DFT results

Formula & Space group & Theory & Remark & Result \\
\hline
ordered AlP$_{0.75}$As$_{0.25}$ & Cm & GFN1-xTB (tight binding) & - & unit cell volume (16 atoms) 342.9 Å³ \\
MgLi$_{2}$SiTe$_{4}$ & I$\bar{4}$2m & vdW-DF-cx & - & unit cell volume (16 atoms) 492.0 Å³ \\
Cu2Te3 & C2/m & rev-vdW-DF2 & - & unit cell volume (20 atoms) 464.4 Å³ \\
Au$_{2}$InSn & R$\bar{3}$m & DFT (PBEsol) & - & unit cell volume (hexagonal axes) 266.5 Å³; number of atoms in the cell 12 \\
Sc$_{4}$IrCu$_{2}$Zn & R$\bar{3}$m & r2SCAN meta-GGA & - & unit-cell volume (hexagonal axes, Z = 3) 413.9 Å³ \\
SnSi$_{4}$GeN$_{8}$ & Pm & PET-OMat-S+D3(BJ) (machine-learned potential) & - & unit cell volume 163.9 Å³; number of formula units Z 1 \\
36H-carborundum & - & PET-MAD-S 1.6+D3(BJ) (machine-learned potential) & - & cell volume 737.4 Å³; number of formula units Z 36 \\
ScRhIr$_{2}$ & P4/mmm & N12-SX & - & volume of the conventional unit cell 59.94 Å³; number of formula units Z 1 \\
Li3GdAs2 & P-3m1 & PET-OMat-S (machine-learned potential) & - & conventional cell volume 107.3 Å³; number of atoms in the cell 6 \\
ZnIn$_{2}$Te$_{2}$Se$_{2}$ & C2 & PBEsol+U+D3(BJ)-ATM & - & unit cell volume 398.4 Å³; number of formula units Z 2 \\
ilmenite silver metaantimonate & - & r2SCAN meta-GGA & - & volume of the unit cell (hexagonal axes) 414.3 Å³; number of atoms in the cell 30; volume per atom 13.81 Å³ \\
KInMo$_{2}$O$_{8}$ & P$\bar{3}$m1 & DFT (PBEsol) & - & cell volume V (Z = 1) 214.0 Å³ \\
CuZnO$_{2}$ & Pmma & r2SCAN meta-GGA & - & cell volume V (8 atoms) 77.68 Å³ \\
RbGdCuSe$_{3}$ & Cmcm & r2SCAN+rVV10 & - & cell volume V 656.6 Å³; number of atoms in the cell 24; volume per atom 27.36 Å³ \\
Mg$_{3}$Au$_{2}$In & P4/mmm & DFT (PBEsol) & - & unit cell volume (6 atoms) 114.1 Å³; volume per atom 19.01 Å³ \\
ZrMn$_{2}$ & Fd$\bar{3}$m & r2SCAN meta-GGA & doubtful & unit cell volume (Z = 8) 360.4 Å³; volume per atom 15.01 Å³ \\
Hf$_{2}$Ni$_{2}$Au & P4/mbm & HSE06 hybrid DFT & - & cell volume 159.0 Å³; number of atoms in the cell 10; volume per atom 15.90 Å³ \\
BeHg$_{2}$PbS$_{4}$ & P$\bar{4}$2m & DFT (PBEsol) & - & cell volume V (Z = 1) 190.5 Å³; volume per atom 23.82 Å³ \\
InAlPSb & R3m & SevenNet-0 (machine-learned potential) & - & volume of the unit cell (hexagonal axes) 672.8 Å³; number of atoms in the cell 24 \\
PtPdRu2Ni2Si3 & Amm2 & DFT (PBE) & - & volume of the unit cell 236.8 Å³; number of atoms in the cell 18 \\
SnAsBr & P3m1 & DFT-LDA & - & unit cell volume 79.09 Å³; number of formula units Z 1 \\
K$_{2}$Pd$_{2}$CoS$_{4}$ & Fmmm & DFT (PBEsol) & - & cell volume V (36 atoms) 797.1 Å³; volume per atom 22.14 Å³ \\
BiNi2GaO6 & R3 & HSE06 hybrid DFT & - & unit cell volume (hexagonal axes) 319.1 Å³; number of formula units Z 3 \\
ZnGa$_{2}$Al & P4/mmm & r2SCAN meta-GGA & - & unit-cell volume (Z = 1) 65.12 Å³; volume per atom 16.28 Å³ \\
MnLi$_{3}$Zn$_{4}$ & P4/mmm & DFT (PBEsol) & - & unit cell volume 110.8 Å³; number of atoms in the cell 8 \\
Ru & Im-3m & EAM (force field) & - & unit-cell volume 26.75 Å³; number of atoms in the cell 2 \\
FeCr$_{2}$Se$_{4}$ & C2/m & MACE-MPA-0 (machine-learned potential) & - & conventional cell volume (14 atoms) 268.4 Å³; volume per atom 19.17 Å³ \\
NaAgBi$_{2}$O$_{6}$ & R3 & SevenNet-l3i5 (machine-learned potential) & - & cell volume (hexagonal axes, 30 atoms) 455.5 Å³ \\
InZr$_{2}$N$_{3}$ & C2/m & DFT (PBEsol) & - & unit cell volume (12 atoms) 145.6 Å³ \\
Cu$_{2}$AuBiSe$_{4}$ & I$\bar{4}$2m & BEEF-vdW & - & unit cell volume 421.2 Å³; number of atoms in the cell 16 \\
Nb$_{4}$CN$_{3}$ & Pm & HSE06 hybrid DFT & - & unit cell volume 93.92 Å³; number of atoms in the cell 8; volume per atom 11.74 Å³ \\
K2UO4 & I4/mmm & DFT (PBEsol) & - & unit cell volume (14 atoms) 245.6 Å³; volume per atom 17.54 Å³ \\